First-principles data

When Na5Cl4Br [C2/m, No. 12] is calculated with hybrid DFT (HSE06), the unit cell volume is 468.8 Å³, the number of atoms in the cell is 20 and the volume per atom is 23.44 Å³.

We ran DFT (r2SCAN) on L21 Ni2MnIn and found that its unit cell volume is 218.9 Å³ and its number of atoms in the cell is 16.

When CoPd2Ag [P4/mmm] is calculated with DFT (r2SCAN), the volume of the conventional unit cell is 58.88 Å³ and the number of atoms in the cell is 4.

We ran DFT (r2SCAN) on krutaite (CuSe2) and found that its conventional cell volume (12 atoms) is 230.6 Å³.

We ran DFT-PBE on bcc Sb and found that its volume of the conventional unit cell (2 atoms) is 54.20 Å³.

When Br3F [Cmc2_1, No. 36] is calculated with SevenNet-0+D3(BJ) (machine-learned potential), the unit cell volume (16 atoms) is 446.4 Å³.

We ran DFT-PBE on Ga4SiSe4 [I-4, No. 82] and found that its unit cell volume (18 atoms) is 453.2 Å³ and its volume per atom is 25.18 Å³.

When Tl4NpS4 [C2/m] is calculated with r2SCAN+rVV10, the cell volume V is 497.5 Å³ and the number of formula units Z is 2.

We ran MACE-MPA-0 (machine-learned potential) on NiPdPt2Co4O8 [C2/m, No. 12] and found that its unit-cell volume is 344.0 Å³ and its number of atoms in the cell is 32.

When AuCuSn8 [C222, No. 21] is calculated with SevenNet-0 (machine-learned potential), the unit-cell volume is 509.1 Å³, the number of formula units Z is 2 and the volume per atom is 25.46 Å³.

We ran DFT (r2SCAN) on La2FeTiS6 [Fm-3m] and found that its unit cell volume is 785.1 Å³, its number of atoms in the cell is 40 and its volume per atom is 19.63 Å³.

We ran PET-OMAD-S (machine-learned potential) on Ca3PbSe4 [Pm-3m, No. 221] and found that its unit cell volume (Z = 1) is 209.8 Å³.

When AuB [I4/mmm, No. 139] is calculated with BLYP, the cell volume (Z = 4) is 123.8 Å³ and the volume per atom is 15.48 Å³.

When MgIn2SiN4 [I-42m, No. 121] is calculated with DFT (r2SCAN), the volume of the conventional unit cell (Z = 2) is 207.1 Å³.

We ran DFT-PBE on TiTa2S6 [P-31m] and found that its conventional cell volume (9 atoms) is 202.5 Å³.

When ZnIn2S4 [I-4, No. 82] is calculated with DFT-PBEsol, the conventional cell volume is 326.3 Å³ and the number of atoms in the cell is 14.

We ran DFT-PBEsol on Sc2O [P-3m1, No. 164] and found that its cell volume V (Z = 1) is 45.67 Å³.

When Er4Rh7In6 [Im-3m, No. 229] is calculated with DFT-PBE, the unit cell volume is 672.2 Å³, the number of atoms in the cell is 34 and the volume per atom is 19.77 Å³.

When NiTe [R3m, No. 160] is calculated with r2SCAN+D3(BJ), the unit-cell volume (hexagonal axes) is 248.3 Å³ and the number of atoms in the cell is 12.

When Cu2HfF8 [I422, No. 97] is calculated with r2SCAN+U, the cell volume V is 279.4 Å³ and the number of atoms in the cell is 22.

We ran DFT (r2SCAN) on GeO2 [I4/m, No. 87] and found that its cell volume (Z = 48) is 1420 Å³ and its volume per atom is 9.860 Å³.

When Li2MgCdBiSb [Pmm2, No. 25] is calculated with DFT-PBEsol, the conventional cell volume is 149.8 Å³ and the number of formula units Z is 1.

We ran DFT (r2SCAN) on Sr8Te3SeH8 [C2/m] and found that its conventional cell volume is 885.8 Å³, its number of atoms in the cell is 40 and its volume per atom is 22.15 Å³.

When AgC2Se2O6F6 [P-1, No. 2] is calculated with rev-vdW-DF2, the cell volume (Z = 1) is 256.1 Å³ and the volume per atom is 15.07 Å³.

When calcite-type ScBO3 [R-3c] is calculated with DFT (r2SCAN), the cell volume V (hexagonal axes, Z = 6) is 300.6 Å³.

We ran DFT (r2SCAN) on Cs4Sn3I2Br10 [C2/m, No. 12] and found that its unit cell volume is 1539 Å³ and its number of formula units Z is 2.

When MoPt2Cu [P4/mmm, No. 123] is calculated with HSE12s, the cell volume V (Z = 1) is 56.73 Å³.

When Ni [Fm-3m] is calculated with DFT-PBEsol, the unit-cell volume (4 atoms) is 41.51 Å³.

When LaBiAl2O6 [I-42m] is calculated with MACE-MPA-0 (machine-learned potential), the unit cell volume is 223.7 Å³ and the number of atoms in the cell is 20.

When Ag3NO3S [R3c, No. 161] is calculated with DFT (r2SCAN), the unit-cell volume (hexagonal axes, 48 atoms) is 679.3 Å³.

When TlPbZrTaO6 [R3m] is calculated with DFT (r2SCAN), the volume of the conventional unit cell (hexagonal axes, Z = 3) is 420.9 Å³.

When Mo2RuNi [Pmmm] is calculated with BLYP, the volume of the conventional unit cell (Z = 1) is 58.84 Å³.